Computed values

r2SCAN gives scottyite (BaCu2Si2O7) a cell volume V (Z = 4) of 625.0 Å³.